{"formula": "BaCu2Si2N", "sg": "Fmmm", "xc": "HSE12", "mean atomic volume [Å³/atom]": 17}